Calculated properties

vdW-DF3-opt2 gives orthorhombic ordered Hg<sub>0.5</sub>Zn<sub>0.5</sub>S<sub>0.5</sub>Te<sub>0.5</sub> (No. 24) (uniaxial strain ∥ [001]: -0.75%) an energy relative to the unstrained structure of 0.176 meV/atom and an applied uniaxial stress (σ > 0 for tension) of -0.226 GPa. MACE-MPA-0 (machine-learned potential) gives AuGeTe4 (C2/m) (-2.4% biaxial strain in the (010) plane) an energy relative to the unstrained structure of 3.822 meV/atom and an average in-plane normal stress (+ tensile, − compressive) of -0.721 GPa. EAM (force field) predicts that trigonal Fe<sub>7</sub>Co<sub>2</sub> (No. 164) ((0001) biaxial strain, ε = +1.5%) has an energy relative to the unstrained structure of 6.048 meV/atom and an average in-plane normal stress (+ tensile, − compressive) of 5.442 GPa. DFT-r2SCAN gives tetragonal TaAs (No. 109) (uniaxial strain ∥ [100]: +1%) an energy relative to the unstrained structure of 0.957 meV/atom and an applied uniaxial stress (σ > 0 for tension) of 1.649 GPa. DFT-PBEsol gives trigonal In<sub>2</sub>Al<sub>4</sub>P<sub>5</sub>Sb (No. 156) ((10-10) biaxial strain, ε = +1.5%) an energy relative to the unstrained structure of 4.306 meV/atom and an average in-plane normal stress (+ tensile, − compressive) of 2.041 GPa. DFT-PBEsol predicts that rhombohedral ordered Zn<sub>0.5</sub>Hg<sub>0.5</sub>TiO<sub>3</sub> (No. 146) (uniaxial strain ∥ [0001]: +1.2%) has an energy relative to the unstrained structure of 0.783 meV/atom and an applied uniaxial stress (σ > 0 for tension) of 1.880 GPa. r²SCAN+SOC gives tetragonal Cu<sub>3</sub>Sc<sub>3</sub>SiSe<sub>8</sub> (No. 81) ((001) biaxial strain, ε = -2.4%) an energy relative to the unstrained structure of 2.797 meV/atom and an average in-plane normal stress (+ tensile, − compressive) of -0.775 GPa. r²SCAN+SOC gives zinc-blende InP (No. 216) ([110], [001] shear strain component = +2.4%) an energy relative to the unstrained structure of 2.125 meV/atom and a shear stress σ<sub>s</sub> of 1.102 GPa. PET-MAD-S 1.6 (machine-learned potential) predicts that orthorhombic Sc<sub>4</sub>N<sub>2</sub>Te<sub>3</sub> (No. 62) (uniaxial strain ∥ [100]: -3%) has an energy relative to the unstrained structure of 6.036 meV/atom and an applied uniaxial stress (σ > 0 for tension) of -2.803 GPa. optB88-vdW gives antifluorite Li<sub>2</sub>O ([001], [110] shear strain component = +2.25%) an energy relative to the unstrained structure of 0.757 meV/atom and a shear stress σ<sub>s</sub> of 1.295 GPa. PET-OMat-S+D3(BJ) (machine-learned potential) predicts that trigonal Se (No. 152) ((10-10) biaxial strain, ε = -3%) has an energy relative to the unstrained structure of 5.995 meV/atom and an average in-plane normal stress (+ tensile, − compressive) of -1.284 GPa. PET-OMAD-S (machine-learned potential) predicts that hcp Al ([1-100], [0001] shear strain component = +2.4%) has an energy relative to the unstrained structure of 0.381 meV/atom and a shear stress σ<sub>s</sub> of 0.268 GPa.